First-principles data

antifluorite Na2S in Fm-3m, Mg on Na's site, in the growth that favours it most by r2SCAN with HSE06 band edges → ΔE_f(q = +1) with the Fermi energy at the VBM -2.47 eV, ΔE_f(q = 0) with the Fermi energy at the VBM 0.95 eV
Ti₃S (titanium sulfide) in P4₂/n by DFT (r2SCAN) → magnetic moment 0.00 μB/atom
MgZn₂Se₃ (magnesium zinc selenide) in Cc, 600 K by DFT (r2SCAN) → κ_L along a 5.3 W/mK, lattice thermal conductivity along the b axis 4.8 W/mK, κ_L,c 5.3 W/mK
HfTiInC in P-3m1 by DFT (r2SCAN) (remark: metallic, and in good metals electrons carry most of the heat) → B/G 1.34, longitudinal speed of sound 5.51 km s⁻¹, shear-wave speed c_s 3.37 km s⁻¹, Debye-averaged speed of sound 3.73 km s⁻¹, Debye temp. 437 K, minimal lattice thermal conductivity (k_min) 1.1 W/mK
Sc2Mn3Ir in C2/m by DFT (r2SCAN) → G-modulus 67 GPa, Young modulus 166 GPa
CN₄Si₂ in Aea2, hole-type charge carriers by HSE06 with spin–orbit coupling → maximum PF/τ at 300 K 16 ×10¹⁰ W/(m K² s), maximum PF/τ at 600 K 28 ×10¹⁰ W/(m K² s), maximum PF/τ at 900 K 32 ×10¹⁰ W/(m K² s)
NaTlRuCl₆ (sodium thallium ruthenium chloride) in C2 by r2SCAN+rVV10 → magnetic moment 0.00 μB/atom
BaLaN₄ (barium lanthanum nitride) in C2, (111) facet by DFT (r2SCAN) → surface energy per unit area 0.59 J/m2
SnNb₂O₆ (tin niobium oxide) in C2/c, biaxially strained by -4.5% in the (001) plane by DD-PBE0 → calculated lowest direct band-gap energy E_dir 2.571 eV
Sr2IrSbO6 in P21/c by hybrid DFT (HSE06) → calculated min. direct gap 1.89 eV, calculated band gap with SOC 1.79 eV
Ti₂CrAu intermetallic in P4/mmm by r2SCAN with spin–orbit coupling → orbital magnetic moment of chromium with spins along c -0.010 μB, orbital magnetic moment of gold with spins along c 0.002 μB, Ti orbital moment for magnetization along the a axis -0.001 μB
SrCaPd₄Al₂ intermetallic in P2₁/m, SL with (m, n) = (2, 2) by MACE-MPA-0 (machine-learned potential) → formation energy per atom -0.76 eV per atom